Calculated properties

C2H4N12 (P2_1/c, #14) | r2SCAN+rVV10 shifted to the HSE06 gap | refractive index in the long-wavelength limit 1.86 | ε_∞ 3.48 | refractive index at a wavelength of 589 nm 1.98 | long-wavelength birefringence 0.321 | birefringence at a wavelength of 589 nm 0.445 | Abbe number (ν_d) 7.5
O3 Sb1 Y1 (R3m, #160) | r2SCAN shifted to the HSE06 gap | refractive index in the long-wavelength limit 1.93 | ε_∞ 3.72 | refractive index at a wavelength of 589 nm 1.98 | long-wavelength birefringence 0.053 | birefringence at a wavelength of 589 nm 0.064 | Abbe number (ν_d) 27
Al1 N3 Sr3 (P2_1/c, #14) | r2SCAN shifted to the HSE06 gap | refractive index in the long-wavelength limit 2.31 | ε_∞ 5.32 | refractive index at a wavelength of 589 nm 2.44 | long-wavelength birefringence 0.045 | birefringence at a wavelength of 589 nm 0.072 | Abbe number (ν_d) 12
Ag1 Li1 Te4 Tl2 (I-4, #82) | r2SCAN+rVV10 shifted to the HSE06 gap | refractive index in the long-wavelength limit 3.33 | ε_∞ 11.1 | refractive index at a wavelength of 589 nm 3.00 | long-wavelength birefringence 0.048 | birefringence at a wavelength of 589 nm 0.035 | photon energy at which the direct absorption coefficient reaches 1 μm⁻¹ 0.82 eV
Ce1 F1 O4 V1 (C2/m, #12) | r2SCAN shifted to the HSE06 gap | refractive index in the long-wavelength limit 2.09 | ε_∞ 4.39 | refractive index at a wavelength of 589 nm 2.22 | long-wavelength birefringence 0.115 | birefringence at a wavelength of 589 nm 0.139 | Abbe number (ν_d) 9.6
C12H12Cl4CuN2 (P-1) | r2SCAN+rVV10 shifted to the HSE06 gap | refractive index in the long-wavelength limit 1.92 | ε_∞ 3.70 | refractive index at a wavelength of 589 nm 2.05 | long-wavelength birefringence 0.561 | birefringence at a wavelength of 589 nm 0.732 | photon energy at which the direct absorption coefficient reaches 1 μm⁻¹ 2.42 eV
C18H48Ge5 (R3, #146) | r2SCAN+rVV10 shifted to the HSE06 gap | refractive index in the long-wavelength limit 1.70 | ε_∞ 2.88 | refractive index at a wavelength of 589 nm 1.73 | long-wavelength birefringence 0.001 | birefringence at a wavelength of 589 nm 0.000 | Abbe number (ν_d) 34
C20H30N8O8 (P-1, #2) | r2SCAN+rVV10 shifted to the HSE06 gap | refractive index in the long-wavelength limit 1.71 | ε_∞ 2.94 | refractive index at a wavelength of 589 nm 1.77 | long-wavelength birefringence 0.315 | birefringence at a wavelength of 589 nm 0.384 | Abbe number (ν_d) 16